Computed values

Q: What does r²SCAN+rVV10 give for NpZn2CsCl8 (space group R-3)?
A: The E above hull is 51 meV/atom, the energy of cohesion is 3.56 eV/atom, the ρ is 3.91 g/cc and the E_form (SOC) is -1.909 eV/atom.